{"formula": "NaIn₃P₂Te₂", "sg": "#115", "xc": "CHGNet 0.3.0+D3(BJ) (machine-learned potential)", "unit cell volume [Å³]": 248.6, "number of formula units Z": 1, "volume per atom [Å³]": 31.08}